DFT results

Compound, Symmetry, System, Method, Remark, Result
Al4RhSrSi2, P4/mmm, -, PBEsol+DMFT, -, long-time d-shell moment in the paramagnet (maximum over sites) 0.000 Bohr magnetons; maximum equal-time d-shell moment 1.071 Bohr magnetons; mass enhancement m*/m 1.005
MoSrAsO2, P4/mmm, -, PBEsol+DMFT, -, long-time d-shell moment in the paramagnet (maximum over sites) 0.197 Bohr magnetons; maximum equal-time d-shell moment 1.735 Bohr magnetons; mass enhancement m*/m 1.161
Ag3Ti2, I4/mmm, P = 5 GPa, PBEsol+DMFT, -, long-time d-shell moment in the paramagnet (maximum over sites) 0.601 Bohr magnetons; maximum equal-time d-shell moment 1.774 Bohr magnetons; mass enhancement m*/m 1.565
V2ZrN, Cmmm, -, PBEsol+DMFT, -, long-time d-shell moment in the paramagnet (maximum over sites) 0.263 Bohr magnetons; maximum equal-time d-shell moment 1.839 Bohr magnetons; mass enhancement m*/m 1.276
Cr4InAlC2, P-6m2, -, PBEsol+DMFT, -, long-time d-shell moment in the paramagnet (maximum over sites) 0.403 Bohr magnetons; maximum equal-time d-shell moment 1.971 Bohr magnetons
Pt2MnZr, I4/mmm, -, PBEsol+DMFT, -, long-time d-shell moment in the paramagnet (maximum over sites) 3.633 Bohr magnetons; maximum equal-time d-shell moment 3.766 Bohr magnetons
ordered TiSi0.75Ge0.25, Cmmm, -, PBEsol+DMFT, -, long-time d-shell moment in the paramagnet (maximum over sites) 0.115 Bohr magnetons; maximum equal-time d-shell moment 1.617 Bohr magnetons; mass enhancement m*/m 1.145
Pd9Ni2Au, P4/mmm, -, PBEsol+DMFT, -, long-time d-shell moment in the paramagnet (maximum over sites) 0.835 Bohr magnetons; maximum equal-time d-shell moment 1.054 Bohr magnetons
Ga2AuRh4Mn, P4/mmm, "Va_Mn⁰, supercell size: 32 atoms", PBEsol+DMFT, -, long-time d-shell moment in the paramagnet (maximum over sites) 3.324 Bohr magnetons; maximum equal-time d-shell moment 3.554 Bohr magnetons
NiScMg, P4/mmm, -, PBEsol+DMFT, -, long-time d-shell moment in the paramagnet (maximum over sites) 0.064 Bohr magnetons; maximum equal-time d-shell moment 0.969 Bohr magnetons; mass enhancement m*/m 1.119
Pd3RuGe2Si2, P4mm, (001)-plane biaxial strain: -0.75%, PBEsol+DMFT, -, long-time d-shell moment in the paramagnet (maximum over sites) 0.338 Bohr magnetons; maximum equal-time d-shell moment 1.450 Bohr magnetons; mass enhancement m*/m 1.493
IrMnO4, C2/m, -, PBEsol+DMFT, -, long-time d-shell moment in the paramagnet (maximum over sites) 3.057 Bohr magnetons; maximum equal-time d-shell moment 3.251 Bohr magnetons
Au5Ru4, I4/mmm, -, PBEsol+DMFT, -, long-time d-shell moment in the paramagnet (maximum over sites) 0.324 Bohr magnetons; maximum equal-time d-shell moment 1.621 Bohr magnetons; mass enhancement m*/m 1.315
TiMn2Te6, P-3m1, -, PBEsol+DMFT, -, long-time d-shell moment in the paramagnet (maximum over sites) 2.955 Bohr magnetons; maximum equal-time d-shell moment 3.216 Bohr magnetons
ZnNiSrGe2, I4mm, -, PBEsol+DMFT, -, long-time d-shell moment in the paramagnet (maximum over sites) 0.019 Bohr magnetons; maximum equal-time d-shell moment 0.957 Bohr magnetons; mass enhancement m*/m 1.078
SnMnLi2Se4, I-4, -, PBEsol+DMFT, -, long-time d-shell moment in the paramagnet (maximum over sites) 4.808 Bohr magnetons; maximum equal-time d-shell moment 4.828 Bohr magnetons
Ti6As2O, C2/m, -, PBEsol+DMFT, -, long-time d-shell moment in the paramagnet (maximum over sites) 0.213 Bohr magnetons; maximum equal-time d-shell moment 1.669 Bohr magnetons; mass enhancement m*/m 1.263
Rb2P2MnS6(010) slab, P21/c, thickness t = 6.1 Å, PBEsol+DMFT, -, long-time d-shell moment in the paramagnet (maximum over sites) 4.803 Bohr magnetons; maximum equal-time d-shell moment 4.824 Bohr magnetons
Fe11Si5, Pm-3m, "Ge substituting for Fe (next to 8 Fe), 1 in 22", PBEsol+DMFT, -, long-time d-shell moment in the paramagnet (maximum over sites) 2.373 Bohr magnetons; maximum equal-time d-shell moment 2.626 Bohr magnetons
Sr2CoAsO6, I4/m, -, PBEsol+DMFT, not the ground state, long-time d-shell moment in the paramagnet (maximum over sites) 3.687 Bohr magnetons; maximum equal-time d-shell moment 3.724 Bohr magnetons
AlPt2Cr, P4/mmm, "Va_Cr⁰, supercell size: 32 atoms", PBEsol+DMFT, -, long-time d-shell moment in the paramagnet (maximum over sites) 3.992 Bohr magnetons; maximum equal-time d-shell moment 4.130 Bohr magnetons
Ti2MgO4, Fd-3m, (110)-plane biaxial strain: +1%, PBEsol+DMFT, -, long-time d-shell moment in the paramagnet (maximum over sites) 0.496 Bohr magnetons; maximum equal-time d-shell moment 1.368 Bohr magnetons; mass enhancement m*/m 1.790
Co2AlSi2, P-3m1, +0.75% biaxial strain in the (10-10) plane, PBEsol+DMFT, -, long-time d-shell moment in the paramagnet (maximum over sites) 0.054 Bohr magnetons; maximum equal-time d-shell moment 1.289 Bohr magnetons; mass enhancement m*/m 1.189
ordered Hf1.5Zr0.5Rh, P4mm, "Ta_Hf (next to 5 Hf, 4 Rh and 4 Zr), 1 of 12 replaced", PBEsol+DMFT, -, long-time d-shell moment in the paramagnet (maximum over sites) 0.088 Bohr magnetons; maximum equal-time d-shell moment 1.229 Bohr magnetons